DFT results

BaCuSi [P6₃/mmc] / r2SCAN+SOC / cell volume (6 atoms): 150.9 Å³
Li₅InO₄ [C2/m] / WC / conventional cell volume (Z = 2): 219.2 Å³
Mn₃FeSe₅ [I-4m2] / r2SCAN / cell volume: 387.5 Å³ / number of formula units Z: 2 / volume per atom: 21.53 Å³
Ag₂SnH₆ [P-3m1] / PBEsol / unit-cell volume (Z = 1): 116.4 Å³
Ti2RuFeO6 [R3] / WC / cell volume (hexagonal axes): 305.3 Å³ / number of atoms in the cell: 30
CoZrRuO6 [P312] / r2SCAN+U / unit-cell volume (Z = 1): 96.66 Å³
NiRhF₄ [P-1] / r2SCAN+U / unit cell volume: 139.3 Å³ / number of formula units Z: 2
CaBeSbH [P3m1] / r2SCAN+SOC / volume of the unit cell: 69.68 Å³ / number of formula units Z: 1
PuB₄ [P4/mbm] / PBE / cell volume: 201.8 Å³ / number of formula units Z: 4 / volume per atom: 10.09 Å³
K₂EuSiSe₅ [P2₁/c] / PBEsol / cell volume: 983.9 Å³ / number of atoms in the cell: 36
MgMnSc₄Se₈ [F-43m] / r2SCAN / unit cell volume (56 atoms): 1384 Å³
BaCaBiF [P4/nmm] / WC / unit cell volume: 236.5 Å³ / number of atoms in the cell: 8
Ag₃Te₆BrCl₂ [P1] / PBEsol / unit-cell volume: 339.3 Å³ / number of formula units Z: 1 / volume per atom: 28.28 Å³
Ag₃Al [I4/mmm] / PBEsol / unit cell volume (Z = 2): 129.7 Å³ / volume per atom: 16.21 Å³
FeSbS [P21/c] / r2SCAN / unit cell volume (12 atoms): 197.4 Å³
Mo3WO12 [Im-3m] / PBE / volume of the unit cell: 445.7 Å³ / number of formula units Z: 2